Simulation summary

With DFT-LDA, we obtain for In5Al2P2As5 in R3m a unit cell volume (hexagonal axes, Z = 3) of 1062 Å³. With PET-OMat-S (machine-learned potential), we obtain for LaZrP2 in R-3m a unit cell volume (hexagonal axes, 12 atoms) of 268.0 Å³.